Computed values

## Ba₃Bi₄ (Fdd2), temperature: 600, bands: hse06, doping: 20
Boltzmann transport at a constant relaxation time (r2SCAN's bands fitted to HSE06's, with spin-orbit coupling) results
S (p-type, 10²⁰ cm⁻³, 600 K, constant τ): 223 μV/K
p-type conductivity mass at 600 K and a doping level of 10²⁰ cm⁻³: 0.98 mₑ
complexity factor Nv*K* at a hole doping level of 10²⁰ cm⁻³ and T = 600 K: 1.9
maximum p-type power factor at 600 K (τ = 10 fs): 18.4 μW/(cm K²)
(S²σ)_max for hole doping along the highest-PF axis (CRTA, τ = 10 fs, T = 600 K): 33.4 μW/(cm K²)
p-type PF_best/PF_worst at 600 K and the optimal doping for the best axis: 14.0